Ti<sub>2</sub>Ge (space group P-62m) / r2SCAN / conventional cell volume (9 atoms) 146.2 Å³